Simulation summary

strained cells' levels (r2SCAN, without spin-orbit coupling) gives orthorhombic tin diselenide (Pmc21, orthorhombic) (temperature: 300, bands: hse06, carriers: electrons, doping: 19) an electron DP constant of 2.4 eV.